Computed values

Within r²SCAN+U+rVV10, RaFeBr4 [I4122] is found to have an electron effective mass m* of 44.00 m_0.

hexagonal Ca3STe2 [No. 194] was studied in r²SCAN+SOC, where its electron effective mass m* equals 0.47 m_0.

cubic FeMn3S4 [No. 215] was studied in r2SCAN, where its electron effective mass m* equals 1.50 m_0.

Within r2SCAN, triclinic Ag3CsF6 [No. 1] is found to have an electron effective mass m* of 0.86 m_0.